DFT-r2SCAN gives K2SnCl4·H2O (Pnma, orthorhombic) a mean polar LO phonon energy of 24 meV. DFT-r2SCAN predicts that Ca3C3Se (P-6m2, hexagonal) has a mean polar LO phonon energy of 38 meV. DFT-r2SCAN predicts that Li2U3O7(PO4)2 (I4_1/amd, tetragonal) has a mean polar LO phonon energy of 61 meV. r2SCAN+rVV10 and r2SCAN gives zirconium diselenide (R-3m, rhombohedral) a mean polar LO phonon energy of 27 meV. DFT-r2SCAN gives KSbClF3 (Pbca, orthorhombic) a mean polar LO phonon energy of 30 meV. DFT-r2SCAN predicts that SrCa2WO6 (R3, rhombohedral) has a mean polar LO phonon energy of 72 meV. r2SCAN+rVV10 and r2SCAN gives LaAgSeS (R-3m) a mean polar LO phonon energy of 26 meV. DFT-r2SCAN gives Ge3O4 (Pbam, orthorhombic) a mean polar LO phonon energy of 65 meV. DFT-r2SCAN predicts that MgZn3O4 (Cm, monoclinic) has a mean polar LO phonon energy of 73 meV. r2SCAN+rVV10 and r2SCAN gives SrAg2SiSe3S (P1, triclinic) a mean polar LO phonon energy of 19 meV. r2SCAN+rVV10 and r2SCAN gives NbSeBr3 (P2/c, monoclinic) a mean polar LO phonon energy of 20 meV. DFT-r2SCAN gives BiTa3(PO4)6 (R3, rhombohedral) a mean polar LO phonon energy of 80 meV. r2SCAN+rVV10 and r2SCAN gives BaB2Se4 (Cccm, orthorhombic) a mean polar LO phonon energy of 24 meV. r2SCAN+rVV10 and r2SCAN gives Ca5Sb3F (I4/mcm, tetragonal) a mean polar LO phonon energy of 23 meV. DFT-r2SCAN predicts that GeSi2O6 (C2/c) has a mean polar LO phonon energy of 87 meV. DFT-r2SCAN predicts that KVOF4 (P2_1/c, monoclinic) has a mean polar LO phonon energy of 33 meV.